Simulation summary

When hexagonal barium titanate in #194 is calculated with PBE, the cell volume V is 406.3 Å³ and the number of atoms in the cell is 30.
When LuNbAl4 in #216 is calculated with rev-vdW-DF2, the cell volume V (Z = 4) is 414.4 Å³.
When Ge3SiTe4 in R3m is calculated with r2SCAN+rVV10, the cell volume V (hexagonal axes) is 640.6 Å³ and the number of atoms in the cell is 24.
We ran MACE-MPA-0 (machine-learned potential) on RbK2Cu3P2 in R-3m and found that its cell volume V (hexagonal axes, Z = 3) is 591.9 Å³.
When NbWCO in P3m1 is calculated with PBE, the cell volume V (Z = 1) is 51.47 Å³.
We ran SOGGA on ScRhSnAl4 in P4/mmm and found that its cell volume V (Z = 1) is 122.7 Å³.
We ran r2SCAN+rVV10 on CsRbGdLuO4 in #51 and found that its cell volume V is 278.1 Å³ and its number of formula units Z is 2.
We ran PBEsol on CuAu6In2 in #189 and found that its cell volume V (Z = 1) is 156.2 Å³.